First-principles data

compound; space group; method; remark; result
GdCu6O8I; Fm-3m; r2SCAN+U; -; "unit cell volume 803.8 Å³; number of atoms in the cell 64; volume per atom 12.56 Å³"
Pb3Zr2O7; I4/mmm; DFT (r2SCAN); -; "unit cell volume 363.5 Å³; number of formula units Z 2"
Ti4CrSb2; I4/mcm; DFT (r2SCAN); -; "unit cell volume 535.9 Å³; number of atoms in the cell 28"
Rb2NaAsF6; Fm-3m; DFT (r2SCAN); -; "unit cell volume 642.4 Å³; number of formula units Z 4"
Hf4Co7Ge6; Im-3m; DFT (PBE); -; "unit cell volume 481.8 Å³; number of formula units Z 2"
Ca2ZnCoSi4O12; C2; PET-OMat-S (machine-learned potential); -; "unit cell volume 461.9 Å³; number of atoms in the cell 40; volume per atom 11.55 Å³"
Li2S; Fm-3m; PBEsol+D3(BJ); -; "unit cell volume (Z = 4) 175.4 Å³; volume per atom 14.62 Å³"
MgCdHg4S6; Cm; hybrid DFT (HSE06); -; "unit cell volume 609.3 Å³; number of formula units Z 2; volume per atom 25.39 Å³"
CsCl-type NiMn; -; DFT (r2SCAN); -; unit cell volume (2 atoms) 24.99 Å³
YCu2Ge2; P4/nmm; DFT (r2SCAN); -; unit cell volume (10 atoms) 167.8 Å³
CoMnP2O8; P21/m; PBE+U; -; "unit cell volume (24 atoms) 283.4 Å³; volume per atom 11.81 Å³"
Zn4As2Se; I-42d; r2SCAN+rVV10; -; unit cell volume (Z = 4) 691.3 Å³
W2Ru3Ni; Cm; MACE-MPA-0 (machine-learned potential); -; "unit cell volume (12 atoms) 171.1 Å³; volume per atom 14.26 Å³"
SrMg2Br6; P-31m; r2SCAN+rVV10; -; "unit cell volume (9 atoms) 266.3 Å³; volume per atom 29.59 Å³"
Cs2InBiI6; R3; DFT (r2SCAN); doubtful; "unit cell volume (hexagonal axes) 1482 Å³; number of atoms in the cell 30"
Nb2Ir2SnSb; P-4m2; DFT (r2SCAN); -; unit cell volume (Z = 1) 119.8 Å³
ScMgNi5; P1; DFT (r2SCAN); -; unit cell volume (21 atoms) 267.5 Å³
PdNi3Si4; Amm2; DFT (PBEsol); -; unit cell volume (Z = 2) 192.1 Å³
Sr2YCu3O7; Pmmm; DFT (r2SCAN); -; "unit cell volume 161.5 Å³; number of formula units Z 1; volume per atom 12.42 Å³"
ZnGePAs; R3m; r2SCAN+SOC; -; "unit cell volume (hexagonal axes, Z = 3) 256.7 Å³; volume per atom 21.39 Å³"
Ti(HF2)F2; C2/m; DFT (r2SCAN); -; unit cell volume (Z = 2) 159.4 Å³
Zr7Mo; P4/mmm; DFT (PBEsol); -; "unit cell volume 166.8 Å³; number of formula units Z 1"
gallium(III) selenide; P2_1/c; r2SCAN+rVV10; -; unit cell volume (Z = 8) 1046 Å³
Sc4AsTe4; C2/m; HSEsol; -; "unit cell volume (18 atoms) 456.8 Å³; volume per atom 25.38 Å³"
RuPt6Ni; P4/mmm; DFT (PBEsol); -; unit cell volume (8 atoms) 114.3 Å³
Sr4AlTi3O12; Im-3m; DFT (r2SCAN); -; unit cell volume (Z = 2) 468.0 Å³
kesterite Cu2ZnSiS4; I-4; DFT (PBEsol); -; "unit cell volume 281.4 Å³; number of atoms in the cell 16; volume per atom 17.59 Å³"
Be2PdI6; C2/m; optB86b-vdW; -; "unit cell volume 611.3 Å³; number of formula units Z 2; volume per atom 33.96 Å³"
zinc-blende indium nitride; -; DFT (PBEsol); -; "unit cell volume 123.5 Å³; number of atoms in the cell 8; volume per atom 15.43 Å³"
TaSiCSn; R3m; PET-OMat-S (machine-learned potential); -; "unit cell volume (hexagonal axes) 211.3 Å³; number of atoms in the cell 12"
magnesium germanium nitride; P3m1; DFT (PBEsol); -; unit cell volume (Z = 1) 47.92 Å³
MgPb2TeO6; Fm-3m; DFT (PBE); -; "unit cell volume 526.1 Å³; number of formula units Z 4; volume per atom 13.15 Å³"